Calculated properties

KFe₅CrS₇ (space group Cm) by r²SCAN => volume of the unit cell 543.2 Å³, number of atoms in the cell 28
Cr3Zn3O8 (space group R-3m) by PBEsol => volume of the unit cell (hexagonal axes) 431.8 Å³, number of atoms in the cell 42
GaCl₂Br (space group C2/m) by rVV10 => volume of the unit cell (Z = 4) 479.1 Å³
KGaGeS₄ (space group I4̄) by r2SCAN+D3(BJ) => volume of the unit cell 352.5 Å³, number of formula units Z 2, volume per atom 25.18 Å³